Within r²SCAN, MgNi2Ge2 [Cmcm] is found to have a unit cell volume of 306.0 Å³, a number of formula units Z of 4 and a volume per atom of 15.30 Å³.

Within rev-vdW-DF2, MgSnS3 [R-3] is found to have a unit cell volume (hexagonal axes) of 635.1 Å³, a number of atoms in the cell of 30 and a volume per atom of 21.17 Å³.

Within r²SCAN, rock-salt ScS [Fm-3m] is found to have a unit cell volume of 142.1 Å³ and a number of atoms in the cell of 8.

Within optPBE-vdW, Zr3GeO8 [Pmmm] is found to have a unit cell volume of 149.0 Å³ and a number of formula units Z of 1.

Within r²SCAN+rVV10, Li3In3Sn5 [P6_3mc] is found to have a volume of the unit cell of 583.2 Å³ and a number of atoms in the cell of 22.

HoCoGe2 [Cmcm] was studied in r²SCAN, where its unit cell volume equals 276.2 Å³, its number of atoms in the cell equals 16 and its volume per atom equals 17.26 Å³.

Within r²SCAN+rVV10, Na2(NO3)Cl [P2/c] is found to have a volume of the unit cell (14 atoms) of 209.3 Å³.

Within r²SCAN+D4, GaAl3BAs5 [R3m] is found to have a conventional cell volume (hexagonal axes, 30 atoms) of 625.7 Å³ and a volume per atom of 20.86 Å³.

CdSiP2 chalcopyrite was studied in PBEsol, where its cell volume V equals 334.5 Å³ and its number of formula units Z equals 4.

Within PBEsol, Sc4TiVCo6 [C2/m] is found to have a conventional cell volume of 330.7 Å³ and a number of atoms in the cell of 24.

Within PET-OMat-S (machine-learned potential), La12Ga3Al [P4/mmm] is found to have a unit-cell volume of 485.0 Å³, a number of formula units Z of 1 and a volume per atom of 30.32 Å³.

Au3InBi2 [Cmcm] was studied in PET-OMat-S (machine-learned potential), where its volume of the unit cell (24 atoms) equals 608.0 Å³ and its volume per atom equals 25.33 Å³.

chalcopyrite CdSiAs2 was studied in PET-OMAD-S (machine-learned potential), where its unit cell volume equals 379.8 Å³ and its number of atoms in the cell equals 16.

CaNi2P2 [I4/mmm] was studied in r²SCAN, where its cell volume (10 atoms) equals 140.9 Å³.

AcAgBi2 [I4/mmm] was studied in r²SCAN, where its unit cell volume equals 489.8 Å³ and its number of formula units Z equals 4.

Within r²SCAN+SOC, AuZn [P4/nmm] is found to have a conventional cell volume (4 atoms) of 64.24 Å³.

AgAuNiSn [P3m1] was studied in HISS+SOC, where its unit-cell volume equals 69.80 Å³ and its number of atoms in the cell equals 4.

InP was studied in PBE+D4, where its unit cell volume (Z = 4) equals 204.4 Å³.

InSbTe3 [R3m] was studied in PBE+D3(BJ), where its unit cell volume (hexagonal axes, 15 atoms) equals 457.7 Å³.

Cr23C6 [Fm-3m] was studied in r²SCAN+rVV10, where its conventional cell volume (116 atoms) equals 1198 Å³.

C15 Laves phase TaV2 was studied in mBEEF, where its conventional cell volume equals 352.0 Å³ and its number of atoms in the cell equals 24.

Cu2Se3 [P-3m1] was studied in r²SCAN+rVV10, where its unit cell volume (Z = 2) equals 200.7 Å³.

Within PBEsol, AgScCdAl [Pmmm] is found to have a unit cell volume of 74.57 Å³ and a number of atoms in the cell of 4.

TaRu6Al5 [Cmmm] was studied in PBEsol, where its conventional cell volume equals 325.9 Å³, its number of formula units Z equals 2 and its volume per atom equals 13.58 Å³.

Cu4HfTe4 [I-42m] was studied in B3PW91, where its unit-cell volume equals 456.2 Å³ and its number of atoms in the cell equals 18.

rock-salt SrTe [Fm-3m] was studied in r²SCAN, where its unit cell volume (Z = 4) equals 302.2 Å³.

MgRhSn2 [P2_1/c] was studied in r²SCAN, where its unit cell volume (16 atoms) equals 327.7 Å³.

Within PET-OMAD-S (machine-learned potential), Ga2CS [I-42d] is found to have a volume of the unit cell (Z = 4) of 249.8 Å³.

Within r²SCAN+U, V2OF5 [C2] is found to have a cell volume V (Z = 4) of 403.2 Å³.

Within r²SCAN+D3, Na2O [Fm-3m] is found to have a volume of the unit cell (Z = 4) of 162.0 Å³ and a volume per atom of 13.50 Å³.

KBiHfS4 [Pmma] was studied in r²SCAN+rVV10, where its volume of the conventional unit cell (Z = 2) equals 397.7 Å³.

Within PET-OMat-S (machine-learned potential), Ca6Ni3PdRh2 [Immm] is found to have a unit cell volume of 488.6 Å³ and a number of formula units Z of 2.